First-principles data

Compound	Symmetry	System	Theory	Remark	Result	experiment
monoclinic Mg(ClO3)2·2H2O	P2_1/c	holes	r²SCAN + spin-orbit coupling	-	highest power factor over relaxation time (300 K) 12 ×10¹⁰ W/(m K² s); highest power factor over relaxation time (600 K) 21 ×10¹⁰ W/(m K² s); highest power factor over relaxation time (900 K) 21 ×10¹⁰ W/(m K² s)	-
rhombohedral LiNa2AsBr6	R3	-	r²SCAN + spin-orbit coupling	-	valence spin splitting 20 meV; conduction spin splitting 22 meV; conduction spin splitting coefficient α 0.16 eV Å	-
Ir(110)/ML WSe2 contact	-	-	r²SCAN+rVV10	-	unrelaxed work of separation 1.315 J/m²; spacing 2.371 Å; work function of the contact 4.978 eV	-
Pm-3m PrB6(111) on P-3m1 La2O3(0001)	-	-	r²SCAN+rVV10 with HSE06 band edges	this method failed a lab check: a barrier's change between two metals on one substrate; 4f levels left out	electron barrier 1.76 eV; hole barrier 3.51 eV	-
tetragonal NiTa4B	P4/mcc	-	r2SCAN meta-GGA	-	nearest neighbours (B–B) 2.43 Å; nearest neighbours (Ni–Ni) 2.43 Å; nearest neighbours (Ta–B) 2.47 Å	-
CsNaHgSe2	Cmme	-	r²SCAN+rVV10	-	nearest neighbours (Hg–Se) 2.45 Å; nearest neighbours (Na–Se) 2.89 Å; nearest neighbours (Cs–Se) 3.76 Å	-
TaAu6Al	P4/mmm	on the lattice of TaPt6Al	PET-OMat-S (machine-learned potential)	-	lowest optical phonon at the zone centre (negative if imaginary) 59.12 cm⁻¹	-
orthorhombic Mo2YSiC	Cmcm	-	r2SCAN meta-GGA	-	shear modulus 75.2 GPa; Young's modulus 197 GPa; Poisson ratio 0.31; density 6.61 g/cm³; hydrostatic bulk modulus 169 GPa; universal anisotropy index 0.87	-
rhombohedral Ir2YbSr7O12	R32	-	r2SCAN meta-GGA	-	net moment 0.09 μB per atom	-
tetragonal Y4GeS3	I4/mmm	-	r2SCAN meta-GGA	-	field gradient Vzz (Ge) -1.77 ×10²¹ V/m²; field gradient's asymmetry (Ge) 0.00; quadrupole coupling size (Ge) 8.37 MHz; highest NQR line (Ge) 1.39 MHz	-
Sr5As2P6	C2/m	-	HSE06 + spin-orbit coupling	-	undoped conductivity over relaxation time (best conducting, 900 K) 0.00033 ×10¹⁸ per Ω m s; undoped conductivity over relaxation time (second, 900 K) 0.00026 ×10¹⁸ per Ω m s; undoped conductivity over relaxation time (third, 900 K) 0.00017 ×10¹⁸ per Ω m s	-
tetragonal RhY5S4	I4/mmm	-	r2SCAN meta-GGA	-	states at the Fermi level 0.44 per eV per atom	-
monoclinic Sb2OSeS	C2/m	-	HSE06 + spin-orbit coupling	-	undoped Seebeck coefficient (900 K) -538 μV/K	-
SC16 gallium arsenide	-	-	Tersoff (force field)	-	lowest optical phonon at the zone centre (negative if imaginary) 74.43 cm⁻¹	-
KNiCl3	P63cm	-	r²SCAN+U	-	highest phonon frequency 290 cm-1; mean phonon frequency 149 cm-1; Debye temperature of the mean phonon frequency 286 K; widest phonon gap 0 cm-1; zero point energy 27.7 meV/atom; isochoric specific heat at 298 K 0.580 J/(g K)	-
wurtzite-derived beryllium silicon nitride	-	-	r2SCAN meta-GGA	-	bulk modulus 236 GPa	-
monoclinic ReSr3O6	P2_1/c	-	r2SCAN meta-GGA	-	sizes of spin moments (with spin-orbit coupling, Re) 0.41 μB; net spin moment (with spin-orbit coupling) 0.93 μB per formula unit	-
CoCd4Zn3Sn8Sb16	I-4	-	r²SCAN+rVV10	the magnetic order is undecided	net moment 0.09 μB per atom	-
hexagonal VFrCl3	P6_3/mmc	-	r²SCAN+U+rVV10	-	electrons per atom (filled shells, V 3d) 3.7; band centre from the valence band top (filled shells, V 3d) -0.97 eV; electrons per atom (filled shells, Cl 3p) 5.6; band centre from the valence band top (filled shells, Cl 3p) -3.51 eV	-
Ta2Ir2GaSb	I-42d	-	r2SCAN meta-GGA	-	bulk over shear modulus 2.44; longitudinal sound speed 4.77 km/s; transverse sound speed 2.45 km/s; mean sound speed 2.75 km/s; Debye temperature 307 K; minimum lattice thermal conductivity 0.76 W/(m K)	-
Ba3InAlSi2	Imm2	-	r2SCAN meta-GGA	-	mean Bader charge (Ba) 1.18 e; mean Bader charge (In) -0.75 e; mean Bader charge (Al) 0.73 e; mean Bader charge (Si) -1.76 e	-
hexagonal Ga4MgLa	P6/mmm	-	r2SCAN meta-GGA	-	interband ε2 (0.5 eV) 63; interband ε2 (0.75 eV) 68; interband ε2 (1 eV) 92; interband ε2 (1.25 eV) 51; interband ε2 (1.5 eV) 31; interband ε2 (2 eV) 22	-
VNi6Ir	Amm2	-	r2SCAN meta-GGA	-	volume 11.3 Å³ per atom	-
rhombohedral SnP2Se3S3	R3	-	r²SCAN+rVV10	-	bulk over shear modulus 1.45; longitudinal sound speed 3.39 km/s; transverse sound speed 2.03 km/s; mean sound speed 2.25 km/s; Debye temperature 230 K; minimum lattice thermal conductivity 0.49 W/(m K)	-
tetragonal gallium phosphide	P4_2/mnm	-	DFT (PBEsol)	-	calculated band gap 1.05 eV	GaP (phase not stated): band gap = 2.25 eV (298 K, from conductivity slope or optical absorption edge, not stated which)
Sc6WO12	R-3	Sc on W's site	r²SCAN with HSE06 band edges	-	unpaired electrons (charge +1) 0.00; unpaired electrons (charge 0) 1; unpaired electrons (charge -1) 0.00; unpaired electrons (charge -3) 0.00	-
tetragonal YCaB12	P4/mmm	-	r2SCAN meta-GGA	-	absorption of a small sphere in water (400 to 700 nm) 4.1 μm²/μm³; absorption of a small sphere in water (700 to 1350 nm) 21 μm²/μm³	-
hexagonal AlNiTh	P-62m	-	r2SCAN meta-GGA	-	shear modulus 49.9 GPa; Young's modulus 130 GPa; Poisson ratio 0.30; density 9.10 g/cm³; hydrostatic bulk modulus 106 GPa; universal anisotropy index 0.44	-
tetragonal pentamolybdenum trisilicide	I4/mcm	(101) surface	r2SCAN meta-GGA	-	surface energy 2.44 J/m²	-
Ba3B2S6	C2/m	-	r²SCAN+rVV10	-	volume 26.2 Å³ per atom	-
YTaO4	P21/c	-	r2SCAN meta-GGA	-	field gradient Vzz (Y) 14.5 ×10²¹ V/m²; field gradient's asymmetry (Y) 0.33; field gradient Vzz (Ta) -32.4 ×10²¹ V/m²; field gradient's asymmetry (Ta) 0.31; quadrupole coupling size (Ta) 2483 MHz; highest NQR line (Ta) 527 MHz	-
Ir2PtNiAl2	P4mm	on the lattice of Co2PtNiAl2	PET-OMat-S (machine-learned potential)	-	lowest optical phonon at the zone centre (negative if imaginary) 99.47 cm⁻¹	-